Simulation summary

| Formula | Space group | Method | Result |
|---|---|---|---|
| ZnMg4Te5 | R3m, #160 | PET-OMAD-S (machine-learned potential) | unit-cell volume (hexagonal axes) 966.5 Å³; number of formula units Z 3 |
| AlKFr2Cl6 | Fm-3m, #225 | r²SCAN | unit-cell volume 1224 Å³; number of atoms in the cell 40 |
| TaLiO2 | P63/mmc, #194 | r²SCAN | unit-cell volume (Z = 2) 75.97 Å³ |
| InScS2 | P63/mmc, #194 | r²SCAN | unit-cell volume 180.2 Å³; number of formula units Z 2; volume per atom 22.52 Å³ |
| CoPtLiF6 | Cc, #9 | PBE+U | unit-cell volume (36 atoms) 428.4 Å³ |
| Mg4GeSe5 | I4/m, #87 | HSE06 | unit-cell volume (Z = 2) 417.8 Å³; volume per atom 20.89 Å³ |
| alpha-Ti3C2Al | - | PBE | unit-cell volume 153.0 Å³; number of formula units Z 2 |
| Ni2CoNb3Si3 | P3m1, #156 | PBEsol | unit-cell volume (Z = 1) 132.8 Å³ |
| YSc3GaN5 | R3m | PBEsol | unit-cell volume (hexagonal axes, 30 atoms) 343.0 Å³; volume per atom 11.43 Å³ |
| chromic anhydride | Ama2, #40 | r2SCAN+rVV10 | unit-cell volume (Z = 4) 219.7 Å³ |
| Bi2Sr2O2S3 | C2/m, #12 | MACE-MPA-0 (machine-learned potential) | unit-cell volume 425.3 Å³; number of formula units Z 2 |
| MgAgCaSi2 | I-4m2, #119 | PET-MAD-S 1.6 (machine-learned potential) | unit-cell volume (10 atoms) 199.4 Å³ |